FePt2Ni (space group Pmmm); DFT-HSE06 (remark: doubtful); volume: 13.8 Å³ per atom
I-42m Cu2WS4(001)/Fd-3m Ge(110) interface, lattice match 2; r2SCAN+rVV10; work of separation per unit area: 0.362 J/m^2; d_min (film–substrate): 2.42 angstrom; interface dipole potential: -0.0471 eV
Ca2FeSbO6 (space group I4/m, tetragonal); r2SCAN+U; largest magnetic moment from the spin density integrated over an atomic sphere: 4.00 μ_B
Ba2AlBiO6 (space group Fm-3m, cubic); DFT-PBEsol; speed of sound (longitudinal, polycrystalline): 5.889 km s⁻¹; transverse sound velocity vt of the polycrystalline aggregate: 3.470 km s⁻¹; Debye characteristic temperature from elastic data: 483.1 K